Simulation summary

Ba7In3N2 (Cmmm, #65) was studied in r2SCAN, where its net moment equals 0.00 μB/formula unit.
Within r2SCAN, CsTl3Sn (Cmcm) is found to have a net moment of 0.00 μB/formula unit.